Simulation summary

r2SCAN meta-GGA gives tetragonal intermetallic Ir₅Sn₇ (I4mm, #107) a conventional cell volume (24 atoms) of 478.3 Å³ and a volume per atom of 19.93 Å³.

r2SCAN+U+rVV10 gives CrRuSbO7 (Pc) a unit cell volume (40 atoms) of 424.8 Å³.

PET-OMat-S (machine-learned potential) gives hexagonal La₂PdCuGe₂ (lanthanum palladium copper germanide) (P-6m2, #187) a unit cell volume (Z = 1) of 136.5 Å³.

HSE06 hybrid DFT predicts that chalcopyrite SnCdP₂ (I-42d, #122) has a volume of the unit cell (16 atoms) of 407.8 Å³ and a volume per atom of 25.49 Å³.

revPBE predicts that rhombohedral Ga₂In₂PSb₃ (R3m, #160) has a cell volume V (hexagonal axes) of 761.9 Å³ and a number of atoms in the cell of 24.

r2SCAN meta-GGA gives orthorhombic intermetallic Mg₂Rh₃Ga (Cmmm, #65) a conventional cell volume of 170.4 Å³ and a number of formula units Z of 2.

DFT (PBEsol) gives Cu2ZnGeTe4 (Fmm2) a cell volume V of 852.8 Å³ and a number of atoms in the cell of 32.

r2SCAN+rVV10 predicts that tetragonal Cs₂In₇Sb (cesium indium antimonide) (P-4m2, #115) has a unit cell volume (10 atoms) of 322.8 Å³ and a volume per atom of 32.28 Å³.

vdW-DF3-opt2 gives tetragonal BaAuSn₂Ge (barium gold tin germanide) (I4mm, #107) a cell volume of 264.1 Å³ and a number of formula units Z of 2.

revTPSS predicts that NaI (Fm-3m) has a volume of the unit cell (Z = 4) of 272.7 Å³.

r2SCAN+U gives orthorhombic PbMn₂OsO₈ (lead manganese osmium oxide) (Cmmm, #65) a cell volume of 267.6 Å³ and a number of atoms in the cell of 24.

DFT (PBEsol) gives monoclinic Ir₂As₅O₁₂ (C2/m, #12) a unit-cell volume of 458.1 Å³ and a number of formula units Z of 2.